Calculated properties

DFT-HSE06 predicts that ordered Mg2Ta0.5Nb0.5N3 [C2] (remark: doubtful: it includes the strain energy of another functional's geometry) has a formation energy referenced to the C2/m phases of Mg2TaN3 and Mg2NbN3 of 0.295 meV per atom.